{"compound": "In2PAs", "space_group": "P3m1, trigonal", "system": "uniaxial strain ε = -1.5% along [0001]", "method": "HSE06@PBE", "computed minimum direct energy gap [eV]": 0.886}
{"compound": "Mo2CGe", "space_group": "P-6m2, hexagonal", "method": "PBEsol", "orientationally averaged ρλ figure of merit [10⁻¹⁶ Ω m²]": 14.21, "(ρλ)_ab [10⁻¹⁶ Ω m²]": 18.18, "ρλ along the c-axis [10⁻¹⁶ Ω m²]": 9.892, "VRH Poisson's ratio": 0.257, "longitudinal sound speed in the polycrystalline material [km s⁻¹]": 7.175, "aggregate shear-wave velocity VS [km s⁻¹]": 4.102}
{"compound": "CrAgK2Cl6", "space_group": "P-3m1, trigonal", "method": "r2SCAN+U+rVV10", "volumetric mass density [g/cm^3]": 2.85, "energy relative to competing phases [meV per atom]": 26}
{"compound": "CaY2ZrO6", "space_group": "P21", "method": "r2SCAN", "formation energy [eV per atom]": -3.7}
{"compound": "Zr3AsSe3", "space_group": "Cm", "method": "r2SCAN", "computed energy gap [eV]": 0.0}
{"compound": "Li3MoBr6", "space_group": "P31m", "method": "r2SCAN+D4", "volumetric mass density [g/cm^3]": 3.70, "energy relative to competing phases [meV per atom]": 61}
{"compound": "Li4Hg3Sn", "space_group": "Im-3m", "method": "r2SCAN", "volume per atom [A^3/atom]": 18}
{"compound": "Al4PAs3", "space_group": "Pmm2, orthorhombic", "system": "(001) biaxial strain, ε∥ = +3%, ε⊥ = 0", "method": "GW (G0W0@PBE)", "computed minimum direct energy gap [eV]": 1.934}
{"compound": "CuWTa7Hf", "space_group": "P4/nmm, tetragonal", "method": "r2SCAN", "volumetric mass density [g/cm^3]": 16.04, "cohesive energy [eV per atom]": 7.43, "density of states at the Fermi level [per eV per atom]": 1.03}
{"compound": "Mg6Ti2SiC", "space_group": "P3m1", "system": "species: O2", "method": "r2SCAN", "energy release (−ΔE) on reactive uptake of O2 [eV per molecule]": 11.89, "relative mass taken up as O2 in the first step [%]": 32.5}
{"compound": "Zn3MgSe4", "space_group": "Cm, monoclinic", "method": "PBE+D3", "volume per atom [A^3/atom]": 24}
{"compound": "IrAc3", "space_group": "Pnma, orthorhombic", "method": "r2SCAN", "computed energy gap [eV]": 0.0}
{"compound": "GaAlY6N8", "space_group": "C2/m, monoclinic", "method": "SevenNet-l3i5 (machine-learned potential)", "softest optical mode frequency at q = 0 (negative if unstable) [1/cm]": 49.42}
{"compound": "Sn2ZrHfSe8", "system": "nanosheet, uniaxial strain of +1.2% in the sheet plane, transverse to the shortest primitive vector", "method": "MACE-MPA-0 (machine-learned potential)", "remark": "without LO-TO splitting", "ω_max(Γ) [1/cm]": 200}
{"compound": "MgSn(BO3)2", "space_group": "R-3", "method": "r2SCAN, averaged at 300 K", "average effective mass of holes [m_e]": 3.42}
{"compound": "W17Nb3", "space_group": "R3m, rhombohedral", "method": "r2SCAN", "volumetric mass density [g/cm^3]": 17.52, "energy relative to competing phases [meV per atom]": -5, "cohesive energy [eV per atom]": 7.78, "density of states at the Fermi level [per eV per atom]": 0.33}
{"compound": "Ni6MnGeTe", "space_group": "Cmcm, orthorhombic", "method": "r2SCAN+rVV10", "remark": "the magnetic order is undecided", "maximum local moment m_max [μB]": 3.60, "magnetization [T]": 0.00, "absolute value of the spin polarization at EF [%]": 0.0, "E(lowest non-FM order) − E(FM) [meV per magnetic atom]": -0.4}
{"compound": "VUN2", "space_group": "Pnma, orthorhombic", "method": "r2SCAN", "formation energy [eV per atom]": -1.5}
{"compound": "SbCl5", "space_group": "P63/mmc", "method": "r2SCAN, of the electrons alone", "Δn": 0.088, "refractive index (RI)": 1.691}
{"compound": "CrBa3O5", "space_group": "I4/mcm, tetragonal", "method": "r2SCAN", "maximum local moment m_max [μB]": 1.46, "magnetization [T]": 0.00, "E(lowest non-FM order) − E(FM) [meV per magnetic atom]": -2}
{"compound": "Au3Rb3As2", "space_group": "R-3m, rhombohedral", "method": "r2SCAN+rVV10", "min ω_opt(Γ) [1/cm]": 42, "highest optical phonon frequency for q → 0 including the nonanalytic term [1/cm]": 233}
{"compound": "Pt2RbSe3", "space_group": "R-3m, rhombohedral", "method": "HSEsol", "formation energy [eV per atom]": -0.8}
{"compound": "Fe3Zn2Ag5O10", "space_group": "C2/m, monoclinic", "method": "PBE+U", "volumetric mass density [g/cm^3]": 6.46, "density of states at the Fermi level [per eV per atom]": 0.47}
{"compound": "GaInAsSb", "space_group": "Pm, monoclinic", "method": "HSE06+D3(BJ)", "computed occupied-unoccupied gap [eV]": 0.108}